DFT results

TlNbO4 [P2/c] was studied in GGA-PBEsol, where its unit-cell volume (Z = 2) equals 153.3 Å³ and its volume per atom equals 12.77 Å³. Within MACE-MPA-0 (machine-learned potential), iron [I4/mmm] (remark: doubtful) is found to have a unit-cell volume of 20.59 Å³ and a number of atoms in the cell of 2. Cu2FeAlO4 [P312] was studied in rigid-ion Morse (force field), where its unit-cell volume (Z = 3) equals 250.1 Å³. BaPdZnGa [R3m] was studied in r²SCAN, where its unit-cell volume (hexagonal axes, 12 atoms) equals 295.0 Å³ and its volume per atom equals 24.58 Å³. Within GGA-PBEsol, Ti2Mo [Cmcm] is found to have a unit-cell volume of 190.4 Å³ and a number of formula units Z of 4. CaHgO2 [R-3m] was studied in HSEsol, where its unit-cell volume (hexagonal axes, Z = 3) equals 202.0 Å³. Li4Cu2Se3 [Imm2] was studied in r²SCANh, where its unit-cell volume equals 301.7 Å³, its number of formula units Z equals 2 and its volume per atom equals 16.76 Å³. ZrWTe4 [P-1] was studied in r²SCAN+rVV10, where its unit-cell volume equals 2151 Å³ and its number of atoms in the cell equals 72. MgBePH [P3m1] was studied in MACE-MPA-0 (machine-learned potential), where its unit-cell volume (4 atoms) equals 48.86 Å³. GaAl6BN8 [P3m1] was studied in PET-OMat-S (machine-learned potential), where its unit-cell volume equals 163.7 Å³, its number of formula units Z equals 1 and its volume per atom equals 10.23 Å³. HfSnS4 [P-3m1] was studied in vdW-DF-cx, where its unit-cell volume equals 133.3 Å³, its number of atoms in the cell equals 6 and its volume per atom equals 22.22 Å³. Within GGA-PBEsol, selenium dioxide [Ama2] is found to have a unit-cell volume (Z = 4) of 180.4 Å³. Within r²SCAN-L, VH [Cccm] is found to have a unit-cell volume of 63.39 Å³ and a number of formula units Z of 4. YSbTe [P4/nmm] was studied in r²SCAN, where its unit-cell volume equals 169.9 Å³ and its number of atoms in the cell equals 6. Within OFR2, MoIrSi [P-62m] is found to have a unit-cell volume of 126.9 Å³ and a number of atoms in the cell of 9. Within r²SCAN+rVV10, strontium hafnium sulfide [C2/m] is found to have a unit-cell volume of 482.0 Å³ and a number of formula units Z of 4. HfWSe4 [C2/m] was studied in r²SCAN+rVV10, where its unit-cell volume equals 271.2 Å³ and its number of formula units Z equals 2. NaZnAl2N3 [C2/m] was studied in r²SCAN, where its unit-cell volume (Z = 4) equals 354.2 Å³. D022 vanadium trialuminide was studied in HSE, where its unit-cell volume equals 115.0 Å³ and its number of formula units Z equals 2. Within r²SCAN, LiCa3Ni2N3 [Cccm] is found to have a unit-cell volume of 537.1 Å³, a number of formula units Z of 4 and a volume per atom of 14.92 Å³. Within r²SCAN, V2NbCN2 [Pm] is found to have a unit-cell volume of 61.84 Å³, a number of atoms in the cell of 6 and a volume per atom of 10.31 Å³. sulfoapatite Ba10(PO4)6S was studied in r²SCAN, where its unit-cell volume equals 700.3 Å³ and its number of formula units Z equals 1. Within PET-OMat-S (machine-learned potential), CuAlSeTe [I212121] is found to have a unit-cell volume (16 atoms) of 400.4 Å³ and a volume per atom of 25.03 Å³. ScGe2TaO6 [Fm-3m] was studied in SevenNet-l3i5 (machine-learned potential), where its unit-cell volume (Z = 4) equals 517.9 Å³. TaRu2In [Fm-3m] was studied in BEEF-vdW, where its unit-cell volume equals 260.8 Å³, its number of formula units Z equals 4 and its volume per atom equals 16.30 Å³. PbSn2HgTe4 [Pmmm] was studied in SevenNet-0 (machine-learned potential), where its unit-cell volume (Z = 1) equals 260.5 Å³ and its volume per atom equals 32.57 Å³. Ge2SnSiO8 [Pmmm] was studied in rigid-ion Morse (force field), where its unit-cell volume (12 atoms) equals 116.9 Å³ and its volume per atom equals 9.744 Å³. Within GGA-PBEsol, TaNb3Rh12 [Im-3m] is found to have a unit-cell volume of 454.6 Å³ and a number of formula units Z of 2. Within HSE, AgZn2AlTe4 [I-42m] is found to have a unit-cell volume of 478.5 Å³ and a number of atoms in the cell of 16. Within r²SCAN, VCo2Si3 [R3m] is found to have a unit-cell volume (hexagonal axes, Z = 3) of 231.4 Å³. BC6N [R3m] was studied in r²SCAN, where its unit-cell volume (hexagonal axes, 24 atoms) equals 137.5 Å³. Within DFT-LDA, Cd3ZnS4 [Pmm2] is found to have a unit-cell volume (8 atoms) of 182.6 Å³ and a volume per atom of 22.83 Å³.